First-principles data

[DFT-r2SCAN] tetragonal Th10Pt8Sn5 (space group I4/mcm, #140): E_form = -1.1 eV atom⁻¹
[AMSET without the carriers' screening of phonons (r2SCAN's bands fitted to HSE06's, with spin-orbit coupling)] cubic KMgBO3 (space group P2_13, #198): S (AMSET, p = 10¹⁹ cm⁻³, T = 600 K) = 594 uV/K
[r2SCAN with HSE06 band edges] TlAlGeS3 (space group P21/m), S on Al's site: acceptor ionization energy (0/-) = 0.01 eV, (0/-) defect level below the bottom of the conduction band = 1.10 eV
[DFT-r2SCAN] hexagonal Sr2Pd6P3 (space group P-62m, #189) (remark: metallic, and in good metals electrons carry most of the heat): bulk/shear modulus ratio = 2.39, speed of sound (longitudinal) = 4.79 km s⁻¹, shear wave velocity = 2.48 km s⁻¹, vm = 2.78 km s⁻¹, Debye temperature = 315 K, κL,min = 0.79 W m⁻¹ K⁻¹